DFT results

With HSE06, we obtain for Ba2HfS4 (space group I4/mmm) an average effective mass of the heavier carrier (HSE06) of 0.981 m_e.